| Crystal | Method | Large-polaron binding energy for holes [meV] | Fröhlich binding energy for electrons [meV] |
|---|---|---|---|
| chalcopyrite BeGeAs2 | r2SCAN | 3 | 3 |